Calculated properties

When Pt4Y2La (space group Immm) is calculated with r2SCAN, the E above hull is 9 meV per atom, the cohesive energy (E_coh) is 6.25 eV/atom, the N(E_F) is 0.55 per eV per atom, the Sommerfeld parameter γ from the bare DOS at E_F is 9.10 mJ/(mol K²), the density ρ is 11.56 g/cm3 and the formation energy with SOC is -1.223 eV/atom. We ran PBEsol+DMFT on InCo2Hf (space group Fm-3m) and found that its γ is 30.976 mJ/(mol K²). We ran r2SCAN on orthorhombic perovskite TaNaO3 (space group Pnma) and found that its S_vib(50 K) is 7.0 J/(mol K), its S_vib(100 K) is 28.5 J/(mol K), its S_vib(200 K) is 73.5 J/(mol K), its S_vib(298 K) is 110.0 J/(mol K), its S_vib(600 K) is 186.5 J/(mol K) and its S_vib(1000 K) is 247.5 J/(mol K). We ran r2SCAN on Pt2MgScLa (space group I-4m2) and found that its E above hull is 52 meV per atom, its cohesive energy (E_coh) is 5.26 eV/atom, its N(E_F) is 0.73 per eV per atom, its Sommerfeld parameter γ from the bare DOS at E_F is 8.65 mJ/(mol K²), its density ρ is 9.06 g/cm3 and its formation energy with SOC is -1.038 eV/atom. We ran r2SCAN, harmonic, at constant volume on Al3La2SrO9 (space group P-3m1) and found that its harmonic heat capacity C_V at 298 K (r2SCAN) is 286 J/(mol K). We ran r2SCAN on GaCa2Si (space group Amm2) and found that its E above hull is 0.0 meV per atom, its cohesive energy (E_coh) is 3.52 eV/atom, its N(E_F) is 0.28 per eV per atom, its Sommerfeld parameter γ from the bare DOS at E_F is 2.64 mJ/(mol K²) and its density ρ is 2.96 g/cm3. When In4NiPd (space group P4/mmm) is calculated with PBEsol+DMFT, the γ is 6.636 mJ/(mol K²). When Re2La3O10 (space group C2/m) is calculated with r2SCAN, the heat capacity at 50 K and constant volume is 58 J/(mol K), the heat capacity at 100 K and constant volume is 132 J/(mol K), the heat capacity at 200 K and constant volume is 236 J/(mol K), the heat capacity at 298 K and constant volume is 292 J/(mol K), the heat capacity at 600 K and constant volume is 350 J/(mol K) and the heat capacity at 1000 K and constant volume is 364 J/(mol K).